First-principles data

r2SCAN+rVV10 gives CeAm$_{2}$P$_{3}$ [Immm] a distance between the nearest cerium and phosphorus atoms of 2.87 Å and a distance between the nearest americium and phosphorus atoms of 2.89 Å.
r2SCAN+U+rVV10 gives Tl$_{2}$FeCl$_{4}$ [P2$_{1}$] a distance between the nearest iron and chlorine atoms of 2.28 Å and a distance between the nearest thallium and chlorine atoms of 3.15 Å.
r²SCAN gives La$_{3}$RhSn [Pnma] a distance between the nearest lanthanum and rhodium atoms of 2.62 Å and a distance between the nearest lanthanum and tin atoms of 3.40 Å.
r2SCAN+rVV10 predicts that C$_{6}$H$_{6}$N$_{2}$O$_{4}$ [Pc] has a distance between the nearest hydrogen and nitrogen atoms of 1.03 Å, a distance between the nearest hydrogen and oxygen atoms of 1.04 Å, a distance between the nearest carbon and hydrogen atoms of 1.08 Å, a distance between the nearest carbon and oxygen atoms of 1.22 Å and a distance between the nearest carbon and nitrogen atoms of 1.36 Å.
r²SCAN gives K$_{2}$CdCr$_{2}$O$_{8}$·2H$_{2}$O [P$\bar{1}$] a distance between the nearest oxygen and hydrogen atoms of 0.98 Å, a distance between the nearest chromium and oxygen atoms of 1.61 Å, a distance between the nearest cadmium and oxygen atoms of 2.26 Å and a distance between the nearest potassium and oxygen atoms of 2.75 Å.
r²SCAN gives Y$_{2}$Fe [C2/m] a nearest-neighbour Fe–Fe distance of 2.35 Å and a distance between the nearest yttrium and iron atoms of 2.89 Å.
r²SCAN gives DyIrIn [P-62m] a distance between the nearest iridium and indium atoms of 2.74 Å and a distance between the nearest dysprosium and iridium atoms of 3.00 Å.
r2SCAN+rVV10 gives DyZrSb [I4/mmm] a nearest-neighbour Zr–Zr distance of 3.00 Å, a distance between the nearest zirconium and antimony atoms of 3.06 Å and a distance between the nearest dysprosium and antimony atoms of 3.09 Å.
r²SCAN gives Sc$_{3}$Zn$_{5}$ [I4/mmm] a distance between the nearest scandium and zinc atoms of 2.74 Å and a nearest-neighbour Zn–Zn distance of 2.74 Å.
r²SCAN gives Ba$_{2}$IrAl$_{2}$ [R$\bar{3}$m] a distance between the nearest iridium and aluminum atoms of 2.54 Å and a distance between the nearest barium and aluminum atoms of 3.44 Å.
r²SCAN gives CaPd$_{6}$Sn$_{6}$ [Immm] a distance between the nearest palladium and tin atoms of 2.74 Å, a nearest-neighbour Sn–Sn distance of 2.84 Å and a distance between the nearest calcium and tin atoms of 3.02 Å.
r²SCAN predicts that MgPt$_{4}$Zn$_{3}$ [I4/mmm] has a distance between the nearest platinum and zinc atoms of 2.65 Å and a distance between the nearest magnesium and platinum atoms of 2.71 Å.